First-principles data

Calculations on Hf3CoN in Cmcm with r2SCAN yield a V/N of 15.5 Å³ per atom.

Calculations on KMgAs in P4/nmm, No. 129 with LAK (remark: doubtful: it includes the strain energy of another functional's geometry) yield an E_f of -0.77 eV atom⁻¹.

With HSE06+D3, we obtain for AlS in Fmm2, No. 42 (remark: without LO-TO splitting) a highest phonon wavenumber at q = 0 (without LO–TO splitting) of 510 cm⁻¹.

Calculations on SrAuScS3 in P2_1/m, No. 11 with r2SCAN yield a single-crystal elastic constant C11 of 88.8 GPa, a single-crystal elastic constant C12 of 40.2 GPa, a single-crystal elastic constant C13 of 37.2 GPa, a single-crystal elastic constant C22 of 132 GPa, a single-crystal elastic constant C23 of 31.4 GPa and a single-crystal elastic constant C33 of 76.1 GPa.

With r2SCAN, we obtain for Sr2RhZnN in P4/mmm a shear modulus of 36.5 GPa, a modulus of elasticity in tension of 92.8 GPa, a Poisson's ratio σ of 0.27, a mass density of 5.39 g/cc, a bulk modulus −V(∂P/∂V) of 60.7 GPa and a universal anisotropy index A^U of 2.2.

With r2SCAN, we obtain for SbP5 in P2_1/m, No. 11 a L* of 76, an a* of 0.00, a CIE b* of 1 and a CIELAB chroma of 1.

Calculations on PbFCl-type BaFCl with HSE06 (remark: without LO-TO splitting) yield a highest phonon wavenumber at q = 0 (without LO–TO splitting) of 278 cm⁻¹.

Calculations on Sc2Ir5Sb in Pbam, No. 55 with r2SCAN yield an E_f of -0.75 eV atom⁻¹.

Calculations on Zr2CrIn in P4/mmm with r2SCAN yield an interband imaginary permittivity ε″ at 0.5 eV of 20, an interband imaginary permittivity ε″ at 0.75 eV of 22, an interband imaginary permittivity ε″ at 1 eV of 25, an interband imaginary permittivity ε″ at 1.25 eV of 23, an interband imaginary permittivity ε″ at 1.5 eV of 24 and an interband imaginary permittivity ε″ at 2 eV of 28.

With HSE06, we obtain for O vacancy in yavapaiite-type BaGe(PO4)2 in C2/m (site 4i at 0.32 0 0.88) (remark: further charges may be stable) an E(0/2+) - E_VBM of 2.83 eV and an E_CBM - E(0/2+) of 3.71 eV.

With r²SCAN+rVV10, we obtain for Cs2PdBr2F4 in I4/mmm, No. 139 a calculated energy band gap of 1.00 eV.

Calculations on Ca7LaN3 in P3m1, No. 156 with r²SCAN+rVV10 yield a N quadrupolar coupling constant C_Q (absolute value) of 0.557 MHz and a maximum nitrogen nuclear quadrupole resonance (NQR) frequency of 0.428 MHz.

Calculations on C12H4O2S5 in P-1, No. 2 with r²SCAN+rVV10 yield an E_f of 0.05 eV atom⁻¹.

Calculations on K4Nb3O10 in I4/mmm, No. 139 with r2SCAN yield a mass density of 4.14 g/cc, a ΔE vs. competing phases of 42 meV/atom, an atomisation energy per atom of 5.57 eV atom⁻¹ and a D(E_F) of 0.15 per eV per atom.

With r²SCAN+D4, we obtain for zinc-blende ZnSe in F-43m, No. 216 a low-frequency dielectric constant of 9.3. When it is measured, the static permittivity is 8.7.

With r²SCAN+rVV10 with HSE06 band edges, we obtain for the Sb_La defect in LaSbS2Br2 in P2_1/c, No. 14 (Wyckoff position 4e at (0.38, 0.62, 0.26)) (remark: further charges may be stable) a no. of unpaired electrons for defect charge 0 of 0.00, a no. of unpaired electrons for defect charge -1 of 1 and a no. of unpaired electrons for defect charge -2 of 0.00.